AlB2N2P (I-4m2), -2.4% uniaxial strain along [100] by DFT (LDA) => electron effective mass 0.32 m₀
YAl3N4 (Pm-3m), on the lattice of YSc3N4 by DFT-PBEsol => calculated minimum vertical band gap 0.505 eV
ScAgP2S6 (P-31c), atomically thin sheet, 1 layer by PBE+D3(BJ) => cleavage energy Ecl 0.33 J/m2
orthorhombic platinum monosilicide by DFT-r2SCAN => energy width of the hyperbolic regime 0.00 eV, chroma in the L*a*b* color space 3, lightness index L* 70, a* (CIE 1976 L*a*b*) 0.00, yellowness (b*) -3, minimum plasma frequency over polarization directions 4.57 eV
1T-tantalum disulphide by optB86b-vdW => D_calc 7.08 g/cm^3, energy relative to competing phases 21 meV atom⁻¹, N(EF) 0.50 per eV per atom; vs experimental value: density = 7.1 g/cm³ (1s, pycnometry)
CuPtTe3 (R3m) by DFT-PBE => D_calc 8.29 g/cm^3, energy relative to competing phases 25 meV atom⁻¹, cohesive energy 3.50 eV per atom, N(EF) 0.38 per eV per atom
V6ReSb (Pm-3) by DFT-r2SCAN => D_calc 8.93 g/cm^3, energy relative to competing phases 80 meV atom⁻¹, cohesive energy 4.98 eV per atom, N(EF) 0.65 per eV per atom
CaY2CBr4 (P-3m1), temperature: 300 by Boltzmann equation in r2SCAN+rVV10 => average lattice thermal conductivity at 300 K from the Boltzmann transport equation with r2SCAN 3.51 W/(m K), lattice contribution to the thermal conductivity along the least conducting axis at 300 K, calculated by solving the BTE with the r²SCAN functional 0.51 W/(m K), κL anisotropy (max/min) at 300 K from the r²SCAN phonon BTE 9.79, average frequency-normalised phonon linewidth at 300 K (Boltzmann transport, r2SCAN) 2.1 %, off-diagonal share of the lattice thermal conductivity at 300 K from r2SCAN Boltzmann transport 3 %
InGaSSe (R3m), atomically thin sheet, 2 layers by MACE-MPA-0+D3(BJ) (machine-learned potential) => cleavage energy Ecl 0.34 J/m2
RbAuF4 (I4/mcm) by DFT-PBE => enthalpy of formation -1.80 eV per atom
Nb3Ru2Al (P4/mmm) by vdW-DF-C09 => D(E) averaged from about 0.2 eV below to about 0.2 eV above EF 0.776 states/eV per atom
rock-salt barium monotelluride (Fm-3m) by PBE+D3(BJ) => hole effective mass mh* harmonically averaged over directions 0.280 m₀